Within r2SCAN+rVV10, KGaPH (P3m1, No. 156) is found to have a volume of the conventional unit cell (4 atoms) of 78.20 Å³ and a volume per atom of 19.55 Å³.
MnCoGe (I4mm, No. 107) was studied in HSE06 (remark: doubtful: it relaxed to a cell whose proportions differ from the given one's by over 8%), where its volume of the conventional unit cell equals 84.23 Å³ and its number of formula units Z equals 2.
Ti2TaAl9 (C2/m, No. 12) was studied in PET-MAD-S 1.6 (machine-learned potential), where its volume of the conventional unit cell equals 374.6 Å³ and its number of atoms in the cell equals 24.
bcc Hf was studied in MACE-MPA-0 (machine-learned potential), where its volume of the conventional unit cell (2 atoms) equals 45.28 Å³.
Within PBEsol, B2 CoAl is found to have a volume of the conventional unit cell of 22.49 Å³ and a number of formula units Z of 1.
GeSi9 (P-4, No. 81) was studied in r2SCAN, where its volume of the conventional unit cell equals 814.0 Å³, its number of formula units Z equals 4 and its volume per atom equals 20.35 Å³.
AlGaSb2 (Pmn2_1, No. 31) was studied in MACE-MPA-0 (machine-learned potential), where its volume of the conventional unit cell equals 238.8 Å³, its number of atoms in the cell equals 8 and its volume per atom equals 29.85 Å³.
Within r2SCAN, TiTaNb2W4 (C2/m) is found to have a volume of the conventional unit cell (Z = 2) of 265.9 Å³.